DFT results

N on Se's site in Cu2CdSiSe4 (space group Pmn21) (site 2a at 0 0.29 0.16) was studied in HSE06 hybrid DFT (remark: further charges may be stable), where its (0/-1) charge transition level above the VBM equals 0.35 eV and its (0/-1) charge transition level below the CBM equals 1.22 eV. Within DD-RSH-CAM, a hydrogen interstitial (H$_\text{i}$) in Ca$_3$AsCl$_3$ (space group Pm-3m, no. 221) is found to have a (+1/-1) charge transition level above the VBM of 1.95 eV and a (+1/-1) charge transition level below the CBM of 1.72 eV. Mg on La's site in La2Zn2O5 (space group Pnma) was studied in r²SCAN with HSE06 band edges, where its (0/-1) charge transition level above the VBM equals 0.02 eV and its (0/-1) charge transition level below the CBM equals 3.38 eV. Within r²SCAN with HSE06 band edges, lanthanum replacing barium (La$_\text{Ba}$) in Dion–Jacobson CsBa$_2$Ta$_3$O$_{10}$ (remark: further charges may be stable; Its formation energy is below zero at every Fermi level, so either the crystal takes up this defect in bulk, or a competing phase that would limit it isn't listed) is found to have a (+1/0) charge transition level above the VBM of 3.37 eV and a (+1/0) charge transition level below the CBM of 0.01 eV. Within HSE06 hybrid DFT, a titanium-site vacancy (V$_\text{Ti}$) in pyrochlore Tm$_2$Ti$_2$O$_7$ (remark: 4f levels left out) is found to have a (+4/+3) charge transition level above the VBM of 0.64 eV, a (+4/+3) charge transition level below the CBM of 3.77 eV, a (+1/0) charge transition level above the VBM of 1.59 eV, a (+1/0) charge transition level below the CBM of 2.82 eV, a (0/-4) charge transition level above the VBM of 1.88 eV and a (0/-4) charge transition level below the CBM of 2.53 eV. Within DD-RSH-CAM, silicon on the selenium site (Si$_\text{Se}$) in SiSe$_2$ (space group I4/mcm, no. 140) (remark: further charges may be stable) is found to have a (0/-1) charge transition level above the VBM of 2.21 eV and a (0/-1) charge transition level below the CBM of 1.07 eV. Cobalt replacing yttrium (Co$_\text{Y}$) in amorphous O$_{0.6}$Y$_{0.4}$ (site-averaged) was studied in HSE06 hybrid DFT (remark: this method failed its lab check; a learned potential made the glass), where its (+1/0) charge transition level above the VBM equals 0.67 eV, its (+1/0) charge transition level below the CBM equals 4.48 eV, its (0/-1) charge transition level above the VBM equals 1.91 eV, its (0/-1) charge transition level below the CBM equals 3.25 eV, its (-1/-2) charge transition level above the VBM equals 4.16 eV and its (-1/-2) charge transition level below the CBM equals 1.00 eV. Within DD-RSH-CAM, silicon replacing gallium (Si$_\text{Ga}$) in AgGaTe$_2$ (space group I-42d, no. 122) (remark: further charges may be stable) is found to have a (+1/-1) charge transition level above the VBM of 1.36 eV and a (+1/-1) charge transition level below the CBM of 0.22 eV. Within r²SCAN+rVV10 with HSE06 band edges, nitrogen replacing tellurium (N$_\text{Te}$) in Cd$_3$ZnTe$_4$ (space group I-42m, no. 121) is found to have a (0/-1) charge transition level above the VBM of 0.06 eV and a (0/-1) charge transition level below the CBM of 1.65 eV. Within HSE06 hybrid DFT, Mg on Ho's site in Ba2Ho(BO3)2Cl (space group P21/m) (remark: further charges may be stable; 4f levels left out) is found to have a (0/-1) charge transition level above the VBM of 0.82 eV and a (0/-1) charge transition level below the CBM of 5.00 eV. Zinc replacing gallium (Zn$_\text{Ga}$) in amorphous O$_{0.6}$Ga$_{0.4}$ (site-averaged) was studied in HSE06 hybrid DFT (remark: this method failed its lab check; a learned potential made the glass), where its (0/-1) charge transition level above the VBM equals 1.08 eV and its (0/-1) charge transition level below the CBM equals 2.67 eV. The tantalum–yttrium complex (Ta$_\text{Hf}$–Y$_\text{Hf}$) in ferroelectric orthorhombic HfO$_2$ was studied in r2SCAN meta-GGA (remark: some electrons of Ta_Hf–Y_Hf(-3) may be the host's own), where its (-1/-3) charge transition level above the VBM equals 4.50 eV. Within r²SCAN with HSE06 band edges, gallium on the cadmium site (Ga$_\text{Cd}$) in CdGaPS (space group R3m, no. 160) is found to have a (+1/0) charge transition level above the VBM of 2.11 eV and a (+1/0) charge transition level below the CBM of 0.02 eV. A hydrogen interstitial (H$_\text{i}$) in Zr$_3$SiO$_8$ (space group I-42m, no. 121) was studied in r²SCAN with HSE06 band edges, where its (+1/-1) charge transition level above the VBM equals 4.13 eV and its (+1/-1) charge transition level below the CBM equals 1.52 eV. Sn on As's site in anorpiment (As2S3) (space group P-1) (site 2i at 0.06 0.14 0.33) was studied in DD-RSH-CAM, where its (+1/0) charge transition level above the VBM equals 0.44 eV, its (+1/0) charge transition level below the CBM equals 2.60 eV, its (0/-1) charge transition level above the VBM equals 1.12 eV and its (0/-1) charge transition level below the CBM equals 1.92 eV. Within r²SCAN with HSE06 band edges, Ba on Rb's site in RbLaW2O8 (space group C2/m) (remark: further charges may be stable) is found to have a (+1/0) charge transition level above the VBM of 4.16 eV and a (+1/0) charge transition level below the CBM of 1.04 eV.